First-principles data

BaTeSeS (Pmm2, no. 25) by HSE12s (remark: doubtful: the cell and its end members may not have kept one structure) -> energy of mixing from BaTeSe2 and BaTeS2 in the P4mm structure 13.86 meV/atom